{"compound": "uranium osmium boride U2OsB6", "space_group": "Pbam, orthorhombic", "method": "r2SCAN meta-GGA", "unit-cell volume [Å³]": 384.8, "number of atoms in the cell": 36}
{"compound": "Au-Ag-Al compound Au8Ag3Al2", "space_group": "Cmmm, orthorhombic", "method": "DFT (PBEsol)", "unit cell volume (26 atoms) [Å³]": 464.9}
{"compound": "ScTi3V4W4B8C4", "space_group": "Amm2, orthorhombic", "method": "r2SCAN meta-GGA", "volume of the conventional unit cell (48 atoms) [Å³]": 487.2, "volume per atom [Å³]": 10.15}
{"compound": "TiIrGe", "space_group": "P-6m2", "method": "DFT-LDA", "volume of the unit cell [Å³]": 43.53, "number of formula units Z": 1}
{"compound": "full-Heusler Co2MnSi", "method": "DFT-LDA", "unit-cell volume (16 atoms) [Å³]": 167.5, "volume per atom [Å³]": 10.47}
{"compound": "indium oxide In2O3", "space_group": "P63/mmc, hexagonal", "method": "TPSS", "unit cell volume (Z = 2) [Å³]": 137.8}
{"compound": "NiAl2", "space_group": "P-3m1", "method": "DFT-LDA", "cell volume [Å³]": 38.78, "number of atoms in the cell": 3, "volume per atom [Å³]": 12.93}
{"compound": "rhodium oxide Rh4O3", "space_group": "P-4m2, tetragonal", "method": "r2SCAN meta-GGA", "conventional cell volume (35 atoms) [Å³]": 406.7}
{"compound": "Fe2Pd3Au", "space_group": "Cmmm", "method": "PET-OMat-S (machine-learned potential)", "unit cell volume [Å³]": 178.0, "number of atoms in the cell": 12}
{"compound": "lanthanum silver antimonide LaAgSb2", "space_group": "P4/nmm, tetragonal", "method": "r2SCAN meta-GGA", "cell volume [Å³]": 214.9, "number of atoms in the cell": 8, "volume per atom [Å³]": 26.86}
{"compound": "aluminum copper sulfide AlCuS2", "space_group": "R-3m, rhombohedral", "method": "DFT (PBEsol)", "cell volume (hexagonal axes) [Å³]": 220.1, "number of atoms in the cell": 12}
{"compound": "nickel arsenide NiAs", "space_group": "Cmc21, orthorhombic", "method": "DFT (PBE)", "unit-cell volume [Å³]": 348.5, "number of formula units Z": 12}
{"compound": "Ag-Au compound AgAu3", "space_group": "P-3m1, trigonal", "method": "PET-OMat-S (machine-learned potential)", "unit cell volume [Å³]": 71.59, "number of formula units Z": 1, "volume per atom [Å³]": 17.90}
{"compound": "Pt", "method": "EAM (force field)", "volume of the conventional unit cell [Å³]": 62.84, "number of atoms in the cell": 4}
{"compound": "zinc-blende GaAs", "space_group": "F-43m", "method": "DFT (PBEsol)", "unit cell volume [Å³]": 181.5, "number of formula units Z": 4}
{"compound": "Rh-Co compound RhCo", "space_group": "R-3m, rhombohedral", "method": "MACE-MPA-0 (machine-learned potential)", "conventional cell volume (hexagonal axes, 6 atoms) [Å³]": 77.76, "volume per atom [Å³]": 12.96}
{"compound": "ZnHgTe2", "space_group": "P3m1", "method": "r2SCAN meta-GGA", "cell volume V [Å³]": 255.8, "number of formula units Z": 2}
{"compound": "In-Co compound In4Co", "space_group": "Ibam, orthorhombic", "method": "PET-OMat-S (machine-learned potential)", "volume of the unit cell (20 atoms) [Å³]": 460.2, "volume per atom [Å³]": 23.01}
{"compound": "cadmium zinc aluminum oxide CdZnAl4O8", "space_group": "R3m, rhombohedral", "method": "DFT (PBEsol)", "volume of the conventional unit cell (hexagonal axes, 42 atoms) [Å³]": 423.9}
{"compound": "cesium barium mercury antimonide CsBaHgSb", "space_group": "F-43m, cubic", "method": "PET-MAD-S 1.6+D3(BJ) (machine-learned potential)", "cell volume V (Z = 4) [Å³]": 631.8}
{"compound": "hafnium titanium nitride Hf5TiN5", "space_group": "C2/m, monoclinic", "method": "PET-OMAD-S (machine-learned potential)", "unit cell volume (22 atoms) [Å³]": 264.3}
{"compound": "thorium telluride ThTe3", "space_group": "P21/m, monoclinic", "method": "r2SCAN+rVV10", "cell volume [Å³]": 285.7, "number of atoms in the cell": 8}
{"compound": "CuAuClI", "space_group": "Pmm2, orthorhombic", "method": "vdW-DF-cx", "unit cell volume [Å³]": 107.5, "number of atoms in the cell": 4}
{"compound": "lanthanum cobalt iridium germanide La4Co3IrGe4", "space_group": "I-42m, tetragonal", "method": "DFT (PBEsol)", "volume of the conventional unit cell [Å³]": 485.4, "number of atoms in the cell": 24, "volume per atom [Å³]": 20.23}
{"compound": "strontium gold arsenide SrAuAs", "space_group": "P63/mmc, hexagonal", "method": "PET-MAD-S 1.6 (machine-learned potential)", "unit cell volume [Å³]": 148.4, "number of atoms in the cell": 6}
{"compound": "lithium tin fluoride Li2SnF6", "space_group": "R3, rhombohedral", "method": "DFT (PBEsol)", "unit-cell volume (hexagonal axes) [Å³]": 323.8, "number of atoms in the cell": 27, "volume per atom [Å³]": 11.99}
{"compound": "Tl2SbBi", "space_group": "P-4m2", "method": "DFT (PBE)", "conventional cell volume (Z = 1) [Å³]": 164.2}
{"compound": "NaCl-type WN", "method": "DFT (PBEsol)", "cell volume V (8 atoms) [Å³]": 80.44}
{"compound": "calcium copper germanide CaCu6Ge2", "space_group": "P4/mmm, tetragonal", "method": "HSE06 hybrid DFT", "volume of the conventional unit cell (Z = 1) [Å³]": 136.8}
{"compound": "2H-ZnSe", "method": "PBE+D3(BJ)", "conventional cell volume (4 atoms) [Å³]": 91.48, "volume per atom [Å³]": 22.87}
{"compound": "WB3P5", "space_group": "R3m, rhombohedral", "method": "r2SCAN meta-GGA", "cell volume V (hexagonal axes, 27 atoms) [Å³]": 356.1}
{"compound": "AgBi2O2I3", "space_group": "P4/nmm", "method": "r2SCAN+rVV10", "volume of the unit cell [Å³]": 408.0, "number of formula units Z": 2}